Simulation summary

Li3Mg (Fm-3m) by PET-OMat-S (machine-learned potential) → unit cell volume 321.2 Å³, number of atoms in the cell 16
In2GaAlSb4 (R3m) by DFT (PBEsol) → unit cell volume (hexagonal axes) 762.4 Å³, number of formula units Z 3, volume per atom 31.77 Å³
Al2Cu2SSeTe2 (P1) by r2SCAN+D3(BJ)-ATM → unit cell volume 184.9 Å³, number of atoms in the cell 8
Y2MnFeCl2 (P3m1) by r2SCAN+rVV10 → unit cell volume 134.2 Å³, number of atoms in the cell 6
NiRh2Ti3 (P4/mmm) by DFT (PBEsol) → unit cell volume (6 atoms) 83.99 Å³, volume per atom 14.00 Å³
FeO6Sr2Ta (P4/mmm) by DFT (PBEsol) → unit cell volume 123.3 Å³, number of atoms in the cell 10, volume per atom 12.33 Å³
Al3NbPd2 (P4/mmm) by DFT (r2SCAN) → unit cell volume (Z = 1) 90.07 Å³
Ba(NO2)2·H2O (P6_5) by DFT (r2SCAN) → unit cell volume (60 atoms) 765.6 Å³
HgIn2SeTe3 (Cm) by mBEEF → unit cell volume 494.7 Å³, number of atoms in the cell 14
Au2Pd5Sb (I4/mmm) by DFT (r2SCAN) → unit cell volume 258.5 Å³, number of formula units Z 2
AsHgSbSn (R3m) by DFT-LDA → unit cell volume (hexagonal axes, Z = 3) 360.2 Å³
ordered W0.5Mo0.5Te2 (P-6m2) by optB88-vdW → unit cell volume 159.8 Å³, number of atoms in the cell 6
AlAs3In2 (P3m1) by optB86b-vdW → unit cell volume 161.7 Å³, number of formula units Z 1
AlInZr8 (P4/m) by DFT-LDA → unit cell volume 208.1 Å³, number of formula units Z 1
CuAu-ordered Ga2PAs (P-4m2) by MACE-MPA-0 (machine-learned potential) → unit cell volume (4 atoms) 88.81 Å³
NiTi4 (I4/m) by SevenNet-0 (machine-learned potential) → unit cell volume (Z = 2) 154.1 Å³, volume per atom 15.41 Å³